First-principles data

Calculations on Ba4P4Sn [No. 137] with r2SCAN+rVV10 shifted to the HSE06 gap yield a theoretical absorption edge offset above Eg of 0.37 eV, an energy at which direct absorption first reaches 10 per micrometre of 1.95 eV, an α at 589 nm (direct transitions only) of 11 per μm and a limiting efficiency of a 0.5-micrometre-thick solar cell based on the direct absorption spectrum of 22.6 %.